La$_{6}$C$_{2}$BiSb in Fm-3m, cubic by HSE06 hybrid DFT => ΔH$_{f}$ -0.6 eV per atom
Zn$_{4}$P$_{6}$N$_{12}$Se in I-43m, cubic by r2SCAN meta-GGA => electron Fröhlich coupling constant 1.31, electron polaron binding energy E$_{p}$ 114 meV, polaron mass for electrons 1.0 m_e, hole Fröhlich parameter α$_{h}$ 2.67, E$_{b}$ (hole polaron) 237 meV, mean polar LO phonon energy 86 meV
Ag$_{2}$SeO$_{4}$ in Fddd, orthorhombic, holes by HSE06 with spin–orbit coupling => maximum power factor divided by relaxation time at 300 K 20 ×10¹⁰ W/(m K² s), maximum power factor divided by relaxation time at 600 K 25 ×10¹⁰ W/(m K² s), maximum power factor divided by relaxation time at 900 K 26 ×10¹⁰ W/(m K² s)
CuAgAl2 in Cmcm by r2SCAN meta-GGA => number of electrons in occupied 3d states per Cu atom 9.7, barycentre of the filled part of the Cu 3d band referenced to the Fermi energy -4.60 eV, number of electrons in occupied 4d states per Ag atom 9.8, barycentre of the filled part of the Ag 4d band referenced to the Fermi energy -6.00 eV, number of electrons in occupied 3p states per Al atom 2.5, barycentre of the filled part of the Al 3p band referenced to the Fermi energy -4.58 eV
SrGeOS$_{2}$ in P2$_{1}$2$_{1}$2$_{1}$, orthorhombic, for T = 300 K by r2SCAN meta-GGA => frequency ω at which the normalized cumulative κ$_{L}$ reaches 50% 37 cm-1, frequency ω at which the normalized cumulative κ$_{L}$ reaches 90% 258 cm-1
K$_{2}$FeF$_{5}$ in C2/m, monoclinic by r2SCAN+U and HSE06 => electronic part of the relative permittivity (ε$_{el}$) 2.15, ionic contribution to the dielectric constant 5.08, refraction index 1.47, double refraction 0.017, below-bandgap Fresnel reflectance 0.036, electronic polarisability 7.89 Å³ per formula unit
SrCo$_{2}$O$_{4}$ in Pmmn, orthorhombic by r2SCAN+U => theoretical minimum vertical gap between the valence and conduction bands 2.79 eV
Sr2InGa3 in Cm by r2SCAN meta-GGA => compression modulus 45 GPa
Zn$_{3}$PAt$_{3}$ in Pm, monoclinic by r2SCAN+rVV10 shifted to the HSE06 gap => theoretical onset–gap separation (E$_{onset}$ − E$_{gap}$) 0.13 eV, direct absorption onset at α = 10 μm⁻¹ 3.34 eV, direct optical absorption coefficient α at λ = 589 nm 0.00 per μm, η$_{max}$ of an ideal 0.5 μm thick solar cell (direct transitions only) 16.9 %
xenotime YPO$_{4}$, C$_{\mathrm{O}}$, at the defect's most favorable μ limit by r2SCAN with HSE06 band edges (remark: further charges may be stable) => defect formation enthalpy with the Fermi energy at midgap 4.34 eV
Ca$_{2}$Au$_{5}$Sn in I4mm, tetragonal, 119Sn Mössbauer spectrum by r2SCAN meta-GGA => δ(Sn) relative to CaSnO$_{3}$ or SnO$_{2}$ 2.15 mm/s, quadrupole splitting (QS) at the Sn site -0.27 mm/s, main component V$_{zz}$ of the EFG tensor at Sn 3.27 ×10²¹ V/m², asymmetry parameter η of the Sn EFG tensor 0.00
C$_{22}$H$_{34}$I$_{6}$N$_{2}$Pd$_{2}$ in P-1, triclinic by r2SCAN+rVV10 => volume 12 Å3/atom
Zn$_{4}$As$_{2}$Se in P2/m, monoclinic by r2SCAN+rVV10 => density 5.55 g/cc, energy relative to competing phases 57 meV per atom, energy of cohesion 2.54 eV per atom
Ti$_{2}$Be$_{2}$C$_{3}$ in R-3m, rhombohedral by r2SCAN meta-GGA => ΔH$_{f}$ -0.7 eV per atom
Cu2MgSiTe3S in Cm by r2SCAN and r2SCAN+rVV10 => total (electronic + ionic) dielectric constant 10
Y2FePdC in P4/mmm by r2SCAN meta-GGA => average interband ε₂ between 800 and 2500 nm 22
Sr$_{2}$PtP$_{2}$ in C2/m, monoclinic by r2SCAN meta-GGA => DOS at the Fermi level 0.28 per eV per atom
Y$_{3}$HfP$_{4}$ in Cmmm, orthorhombic by r2SCAN meta-GGA => volume-normalised absorption cross-section of a small spherical particle in water over 400–700 nm 11 μm²/μm³, volume-normalised absorption cross-section of a small spherical particle in water over 700–1350 nm 11 μm²/μm³
K$_{3}$NpTi$_{2}$Se$_{6}$ in C2/m, monoclinic by HSE06 hybrid DFT => theoretical minimum vertical gap between the valence and conduction bands 1.38 eV
LiV$_{4}$OF$_{11}$ in P1, triclinic by r2SCAN+U => density 3.59 g/cc, energy relative to competing phases 38 meV per atom
SrLaZn2Si2 in P-3m1 by r2SCAN meta-GGA => compression modulus 66 GPa
Ba$_{2}$CuZnO$_{4}$ in P4/mmm, tetragonal by r2SCAN meta-GGA => energy separation to the next valence band of the same spin 1.18 eV
PaCo$_{2}$Ni in P4/mmm, tetragonal by r2SCAN meta-GGA => partial DOS of Pa 6d states at E$_{F}$ per eV and Pa atom 0.12, partial DOS of Pa 5f states at E$_{F}$ per eV and Pa atom 0.18, partial DOS of Co 3d states at E$_{F}$ per eV and Co atom 0.80, partial DOS of Ni 3d states at E$_{F}$ per eV and Ni atom 0.43
PdGaAl in F-43m, cubic by HSE06 hybrid DFT (remark: without LO-TO splitting) => ω$_{max}$(Γ) 247 cm-1